Calculated properties

We ran r2SCAN+rVV10 on amorphous Al70Mg30 oxynitride with 45% N (remark: a learned potential made the glass) and found that its dens. is 2.969 g/cc, its Young's modulus E is 165.859 GPa, its mean coordination of the cations is 4.179, its average distance between bonded atoms is 1.910 Å and its formation energy is -2.236 eV per atom. We ran r²SCAN on Cr3Se4 (R-3) and found that its crystallographic density Dx is 4.99 g/cc, its formation energy with respect to competing phases is 113 meV/atom and its energy of cohesion is 3.65 eV per atom. In experiments on Cr3Se4 (monoclinic, NiAs-related, C2/m), the density is 5.818 g/cm³ (X-ray density, X-ray diffraction). We ran r²SCAN on Zr2MnAl3 (R-3m) and found that its crystallographic density Dx is 5.03 g/cc, its formation energy with respect to competing phases is 9 meV/atom, its energy of cohesion is 4.77 eV per atom and its DOS(EF) is 0.72 per eV per atom. We ran r²SCAN on Ti4Mn3Cu (Pmmm) and found that its crystallographic density Dx is 6.01 g/cc.